At the DFT-PBE level, rhombohedral AlInO3 (No. 161) shows a cell volume (hexagonal axes, Z = 6) of 316.4 Å³ and a volume per atom of 10.55 Å³. According to DFT-r2SCAN, cubic ZnRhNiNb (No. 216) has a cell volume of 223.8 Å³ and a number of atoms in the cell of 16.